First-principles data

TaMnIrAl (#216) by r2SCAN => highest longitudinal-optic (LO) polar mode frequency 362 cm^-1
La₂CuAgSi₂ (#187) by r2SCAN => real relative permittivity (n² − k²) at 633 nm 0.84, ε″(633 nm) 15
ScAl₂GaN₄ (#25) by r2SCAN => static dielectric constant 9.8
CdZn3O4 (P-4m2), +0.5% uniaxial strain along [001] by HSE06 => lattice parameter a 3.298 Å, c lattice constant 9.500 Å, ρ 5.987 g/cm³, average nearest-neighbor distance ⟨d_NN⟩ 2.011 Å, minimum distance from Zn to its nearest neighbors 1.986 Å, maximum first-shell bond length around zinc 1.988 Å
LaCuGa₃ (112) (#107), top layer Ga, then LaGa₂ by r2SCAN => work function Φ 3.91 eV
α-calcium pentafluoroaluminate, F vacancy, frac. coords [0.22, 0.02, 0.61], Wyckoff symbol 8f by r²SCAN with HSE06 band edges => ZPL for capture of a valence-band hole (initial charge state 0) 7.13 eV, reorganisation energy λ for hole capture by a centre of charge 0 2.55 eV, mean energy of the phonons coupled to hole capture by a centre of charge 0 53 meV, lower-bound Huang-Rhys factor for capture of a hole by the defect with charge 0 48.7, classical hole capture barrier from the configuration coordinate diagram (initial charge 0) 2.05 eV, luminescence band maximum for radiative capture of a hole by the defect with charge 0 4.57 eV
TiTaO₄ (#7) by r²SCAN+U => magnetization 0.17 T
Al₃As₂Sb (#71) by MACE-MPA-0 (machine-learned potential) => cell volume per atom 20.1 Å³ per atom